DFT results

- GeSiSe3 (P-31m), at 600 K: r²SCAN+rVV10 (remark: metallic, and in good metals electrons carry most of the heat; the lattice part leaves out scattering by electrons, so may be too high) lattice thermal conductivity within one 100 nm grain (a) 1.4 W/(m K), lattice thermal conductivity within one 100 nm grain (b) 1.4 W/(m K), lattice thermal conductivity within one 100 nm grain (c) 0.42 W/(m K)
- Cu2CdSiTeSe3 (Cm), at 300 K: DFT-r2SCAN lattice thermal conductivity within one 100 nm grain (a) 1.6 W/(m K), lattice thermal conductivity within one 100 nm grain (b) 1.7 W/(m K), lattice thermal conductivity within one 100 nm grain (c) 1.4 W/(m K)
- AgY3SiS7 (P6_3, hexagonal), T = 600 K: DFT-r2SCAN lattice thermal conductivity within one 100 nm grain (a) 0.71 W/(m K), lattice thermal conductivity within one 100 nm grain (b) 0.71 W/(m K), lattice thermal conductivity within one 100 nm grain (c) 1.3 W/(m K)
- Y2CSe (R-3m), at 600 K: DFT-r2SCAN lattice thermal conductivity within one 100 nm grain (a) 3.7 W/(m K), lattice thermal conductivity within one 100 nm grain (b) 3.7 W/(m K), lattice thermal conductivity within one 100 nm grain (c) 3.5 W/(m K)
- Sm3SbO3 (C2/m, monoclinic), T = 600 K: DFT-r2SCAN lattice thermal conductivity within one 100 nm grain (a) 1.0 W/(m K), lattice thermal conductivity within one 100 nm grain (b) 1.7 W/(m K), lattice thermal conductivity within one 100 nm grain (c) 0.95 W/(m K)
- ordered AgIn0.5Ga0.5Te2 (I-4, tetragonal), T = 300 K: r²SCAN+rVV10 lattice thermal conductivity within one 100 nm grain (a) 0.92 W/(m K), lattice thermal conductivity within one 100 nm grain (b) 0.92 W/(m K), lattice thermal conductivity within one 100 nm grain (c) 0.80 W/(m K)
- BeCdTe2 (Pmc2_1, orthorhombic), T = 600 K: r²SCAN+rVV10 lattice thermal conductivity within one 100 nm grain (a) 2.5 W/(m K), lattice thermal conductivity within one 100 nm grain (b) 1.6 W/(m K), lattice thermal conductivity within one 100 nm grain (c) 1.6 W/(m K)
- ZrCu4Te4 (I-42m, tetragonal), T = 600 K: r²SCAN+rVV10 lattice thermal conductivity within one 100 nm grain (a) 1.2 W/(m K), lattice thermal conductivity within one 100 nm grain (b) 1.2 W/(m K), lattice thermal conductivity within one 100 nm grain (c) 1.0 W/(m K)
- OsSbS (P2_1/c, monoclinic), T = 600 K: DFT-r2SCAN lattice thermal conductivity within one 100 nm grain (a) 7.9 W/(m K), lattice thermal conductivity within one 100 nm grain (b) 6.8 W/(m K), lattice thermal conductivity within one 100 nm grain (c) 8.0 W/(m K)
- SnMnS3 (Pnma, orthorhombic), T = 300 K: r²SCAN+rVV10 (remark: metallic, and in good metals electrons carry most of the heat; the lattice part leaves out scattering by electrons, so may be too high) lattice thermal conductivity within one 100 nm grain (a) 0.67 W/(m K), lattice thermal conductivity within one 100 nm grain (b) 3.6 W/(m K), lattice thermal conductivity within one 100 nm grain (c) 0.40 W/(m K)
- PbRa2O4 (I4/mmm, tetragonal), T = 300 K: DFT-r2SCAN lattice thermal conductivity within one 100 nm grain (a) 2.1 W/(m K), lattice thermal conductivity within one 100 nm grain (b) 2.1 W/(m K), lattice thermal conductivity within one 100 nm grain (c) 1.6 W/(m K)
- ordered Cd0.5Zn0.5O (P-4m2, tetragonal), T = 300 K: DFT-r2SCAN lattice thermal conductivity within one 100 nm grain (a) 12 W/(m K), lattice thermal conductivity within one 100 nm grain (b) 12 W/(m K), lattice thermal conductivity within one 100 nm grain (c) 7.0 W/(m K)